Crystal, Space group, Theory, Incompressibility [GPa]
InZn₂Ni₃, P4/mmm, DFT (r2SCAN), 156